First-principles data

| crystal | system | method | remark | (2+/3+) triple donor level above the valence band [eV] | (2+/3+) triple donor level below the conduction band [eV] | (+/2+) double donor level above the valence band [eV] | (+/2+) double donor level below the conduction band [eV] | (0/+) donor level above the valence band [eV] | (0/+) donor level below the conduction band [eV] |
|---|---|---|---|---|---|---|---|---|---|
| orthorhombic yttrium fluoride | S atom occupying a F lattice site (SF), crystallographic site 4c, frac. coords. [0.48, 0.25, 0.91] | r2SCAN with HSE06 band edges | further charges may be stable | 2.72 | 7.53 | 2.86 | 7.39 | 3.35 | 6.90 |